DFT results

DFT (r2SCAN) gives tetragonal Rb2Cu2CrS4 (No. 132) an other spins edge below the valence band top of 0.54 eV and an other spins edge above the conduction band bottom of 0.81 eV.
r²SCAN+U gives LiCeP4O12 (C2/c) an other spins edge below the valence band top of 3.09 eV and an other spins edge above the conduction band bottom of 0.90 eV.